## SrSn2Se3 (strontium tin selenide) (Immm, No. 71)
r2SCAN+rVV10 results
electron effective mass m*: 0.17 mₑ

## RbSrMgBr5 (rubidium strontium magnesium bromide) (C2/c, No. 15)
r2SCAN+rVV10 results
electron effective mass m*: 0.38 mₑ